First-principles data

an amorphous solid of 6.6% La2O3, 3.5% Nb2O5, 19.4% B2O3, 8.1% SiO2, 62.4% MgO by moles was studied in r2SCAN+rVV10 (remark: a learned potential made the glass), where its glass-limit thermal conductivity at room temperature from Cahill's formula equals 1.2 W/(m·K), its high-temperature minimum thermal conductivity (Cahill model) equals 1.4 W/(m·K), its speed of sound (longitudinal) equals 6.15 km s⁻¹ and its transverse sound velocity equals 3.17 km s⁻¹. Within DFT (r2SCAN), FeIr₆Zn (space group P4/mmm, No. 123) is found to have a calculated band gap with SOC of 0.00 eV. Within DFT (r2SCAN), the (110) C15 LaRh₂ surface (outermost layer a half layer of Rh, subsurface LaRh) is found to have a vertical relaxation of surface rhodium (negative towards the centre of the slab) of -0.21 Å. Experiment gives Zr3AlC2 (P63/mmc) a density of 5.77 g/cm³ (theoretical density from lattice parameters). Within DFT (r2SCAN), Zr3AlC2 MAX phase (space group P63/mmc) is found to have a crystallographic density D_x of 5.62 g cm⁻³, an energy relative to competing phases of 20 meV per atom, a cohesive energy of the solid of 6.83 eV/atom and a total density of states (TDOS) at E_F of 0.26 per eV per atom. Cs₄BeAl₃Ti₃O₁₂(AsO₄) (space group P1, No. 1) was studied in DFT (r2SCAN), where its crystallographic density D_x equals 3.70 g cm⁻³, its energy relative to competing phases equals 17 meV per atom and its cohesive energy of the solid equals 5.66 eV/atom. Within DFT (r2SCAN), Ti₄Nb₂Ge₃C₃ (space group C2/c, No. 15) is found to have a bulk resistivity times mean free path along the axis where the product is largest of 20.3 ×10⁻¹⁶ Ω m². Within r2SCAN with HSE06 band edges, a F(O) center in C3A (space group I4/mmm, No. 139) (site 8g at 0 0.5 0.08) is found to have a zero-phonon line for hole capture in charge state 0 of 3.60 eV, a Franck-Condon shift d_FC for capture of a hole by a center of charge 0 of 1.36 eV, a mean phonon energy E_ph for capture of a hole by the 0 charge state of 72 meV, a lower bound on the Huang–Rhys factor S for hole capture in charge state 0 of 19.0, a classical barrier ΔE_b for non-radiative hole capture in the 0 charge state of 0.91 eV and a luminescence peak if a centre of charge 0 captures a hole radiatively of 2.23 eV. Li₂CrF₆ (space group P2₁/c, No. 14) was studied in r2SCAN+U, where its magnetization M equals 0.22 Bohr magnetons per atom.